{"formula": "CrInAl2", "sg": "I4/mmm, No. 139", "xc": "DFT (LDA)", "magnetic moment per formula unit [μB]": 0.00}